compound  space group  functional  result
orthorhombic Th2B2C3  Pnnm, #58  r²SCAN  Th 6d electron count per atom (filled states) 2.2; EF-referenced center of mass of the occupied Th 6d partial DOS -3.65 eV; Th 5f electron count per atom (filled states) 0.6; EF-referenced center of mass of the occupied Th 5f partial DOS -2.08 eV; B 2p electron count per atom (filled states) 2.2; C 2p electron count per atom (filled states) 3.2
orthorhombic UPtRbSe3  Cmcm, #63  r2SCAN+rVV10  Rb 4p electron count per atom (filled states) 6.0; EF-referenced center of mass of the occupied Rb 4p partial DOS -11.39 eV; Pt 5d electron count per atom (filled states) 8.8; EF-referenced center of mass of the occupied Pt 5d partial DOS -3.06 eV; U 6d electron count per atom (filled states) 2.7; U 5f electron count per atom (filled states) 2.9